Crystal  Symmetry  Functional  Relative mass loss Δm/m0 for the first Se removal step [%]
Cu3ScSe3  R-3  DFT-r2SCAN  16.7